Calculated properties

With DFT-r2SCAN, we obtain for the (310) surface of SrCu₄Sn₂ (I4/mcm, No. 140) a surface energy of 0.90 J/m².

With DFT-r2SCAN, we obtain for the (111) surface of C15 LaRu2 (Fd-3m) (ending in half a plane of Ru over La) a surface energy of 1.24 J/m².

Calculations on the (105) surface of KCd2Sb2 (I4/mmm) with r2SCAN+rVV10 yield a surface energy of 0.36 J/m².

With DFT-r2SCAN, we obtain for the (11-23) surface of Sc₂TiC₃ (P-3m1, No. 164) a surface energy of 0.65 J/m².

Calculations on the (10-11) surface of Ta₂GaC MAX phase (P6₃/mmc, No. 194) (half a plane of C termination above Ga) with DFT-r2SCAN yield a surface energy of 2.30 J/m².

With DFT-r2SCAN, we obtain for the (121) surface of post-aragonite CaCO₃ (Pmmn, No. 59) (remark: perhaps lowered by a distortion) a surface energy of 0.29 J/m². Experimentally, CaCO3 (R-3c) has a surface energy of 0.23 J/m² (single crystal, 298 K).

Calculations on the (103) surface of Y3Ag2Au (P4/mmm) (ending in Y3Ag2Au over Y3Ag2Au) with DFT-r2SCAN yield a surface energy of 1.08 J/m².

Calculations on the (221) surface of La₂SnS₅ (Pbam, No. 55) (LaS termination above S) with DFT-r2SCAN yield a surface energy of 0.59 J/m².

Calculations on the (210) surface of Ba₂TiGeO₆ (Fm-3m, No. 225) with DFT-r2SCAN yield a surface energy of 0.83 J/m².

With DFT-r2SCAN, we obtain for the (321) surface of sodalite-type Ca₄Al₆O₁₃ (remark: may be polar) a surface energy of 1.51 J/m².

Calculations on the (10-11) surface of YAl₂Ge₂ (P-3m1, No. 164) with DFT-r2SCAN yield a surface energy of 0.77 J/m².

Calculations on the (131) surface of KCdAuSe₂ (Cmme, No. 67) with r2SCAN+rVV10 yield a surface energy of 0.37 J/m².

With DFT-r2SCAN, we obtain for the (0001) surface of NaCeSe₂ (R-3m, No. 166) a surface energy of 0.42 J/m².

Calculations on the (001) surface of Mn₂Fe (I4/mmm, No. 139) with DFT-r2SCAN yield a surface energy of 1.80 J/m².

With r2SCAN+D4, we obtain for the (110) surface of Sr5MgIn4 (P4/mmm) (11.4 Å film) a surface energy of 0.60 J/m².

With DFT-r2SCAN, we obtain for the (001) surface of Li2Pt8Cu5 (P2/m) a surface energy of 0.82 J/m².

Calculations on the (010) surface of Ti₄InN (Cmcm, No. 63) (half a plane of Ti termination above TiInN) with DFT-r2SCAN yield a surface energy of 2.11 J/m².

Calculations on the (021) surface of YGe₃ (Cmcm, No. 63) with DFT-r2SCAN yield a surface energy of 0.86 J/m².

With DFT-r2SCAN, we obtain for the (0001) surface of Sr₂MgNi₁₆ (R3m, No. 160) a surface energy of 1.66 J/m².

With DFT-r2SCAN, we obtain for the (100) surface of Sr₂CaMg (P4mm, No. 99) (half a plane of SrCa termination above SrMg) a surface energy of 0.54 J/m².

Calculations on the (150) surface of Y₂NiIn₂Sn₄ (Cmmm, No. 65) (spin-unpolarized) with DFT-r2SCAN yield a surface energy of 0.89 J/m².

Calculations on the (101) surface of Mg₂TiAu₃ (P4/mmm, No. 123) (film thickness 12.0 Å) with DFT-r2SCAN yield a surface energy of 1.29 J/m².

With r2SCAN+U, we obtain for the (11-3) surface of NaLa₂SbO₆ (P2₁/c, No. 14) a surface energy of 1.13 J/m².

Calculations on the (001) surface of Ta₂VSe₂S₄ (C2/m, No. 12) with r2SCAN+rVV10 yield a surface energy of 0.19 J/m².

Calculations on the (100) surface of Pd₃Te₄ (C2/m, No. 12) with r2SCAN+rVV10 yield a surface energy of 0.46 J/m².

Calculations on the (111) surface of SrCu₂Sb₂ (P4/nmm, No. 129) with r2SCAN+rVV10 yield a surface energy of 0.78 J/m².

Calculations on the (10-11) surface of Sc2InSe (P63/mmc) (ending in half a plane of Se over In) with DFT-r2SCAN yield a surface energy of 0.85 J/m².

Calculations on the (100) surface of CaPtSn (Pnma, No. 62) (Ca termination above Sn) with DFT-r2SCAN yield a surface energy of 0.99 J/m².

With DFT-r2SCAN, we obtain for the (10-11) surface of V₅Si₃N (P6₃/mcm, No. 193) a surface energy of 2.39 J/m².

With DFT-r2SCAN, we obtain for the (20-1) surface of Mg₂C₃ (C2/m, No. 12) a surface energy of 0.89 J/m².

Calculations on the (10-11) surface of KNi₂Ga₉ (P6/mmm, No. 191) (spin-unpolarized) with DFT-r2SCAN yield a surface energy of 0.74 J/m².

Calculations on the (01-12) surface of Mg₃AlHfTi₃N₈ (R-3m, No. 166) with DFT-r2SCAN yield a surface energy of 1.30 J/m².